We ran r2SCAN + SOC on free holes in orthorhombic HgCu₂SiSe₂S₂ (Fmm2, no. 42) (remark: The undoped crystal's own electrons and holes change the coefficient by 10 μV/K or more up to 10¹⁸ per cm³ at 600 K and up to 10¹⁹ at 900 K, and the second set's often at heavier doping and lower temperature too. Those values, of which some even have their sign reversed, hang on the gap, and on giving electrons and holes the same relaxation time. r2SCAN usually makes a gap too narrow. HSE06 gives these bands a gap of 1.30 eV) and found that its thermoelectric power at 600 K and a carrier density of 1e+18 cm⁻³ is 473 uV/K, its thermoelectric power at 600 K and a carrier density of 1e+19 cm⁻³ is 543 uV/K, its thermoelectric power at 600 K and a carrier density of 1e+20 cm⁻³ is 353 uV/K and its thermoelectric power at 600 K and a carrier density of 1e+21 cm⁻³ is 178 uV/K.
We ran r2SCAN + SOC on holes in La4YN5 (I4) (remark: The undoped crystal's own electrons and holes change the coefficient by 10 μV/K or more up to 10¹⁹ per cm³ at 600 K and up to 10²⁰ at 900 K, and the second set's often at heavier doping and lower temperature too. Those values, of which some even have their sign reversed, hang on the gap, and on giving electrons and holes the same relaxation time. r2SCAN usually makes a gap too narrow. HSE06 gives these bands a gap of 0.92 eV) and found that its thermoelectric power at 600 K and a carrier density of 1e+18 cm⁻³ is 88 uV/K, its thermoelectric power at 600 K and a carrier density of 1e+19 cm⁻³ is 492 uV/K, its thermoelectric power at 600 K and a carrier density of 1e+20 cm⁻³ is 320 uV/K and its thermoelectric power at 600 K and a carrier density of 1e+21 cm⁻³ is 142 uV/K.